First-principles data

Within GGA-PBEsol, Ru3Sn4 (R-3m) is found to have a V/N of 18.2 Å^3/atom.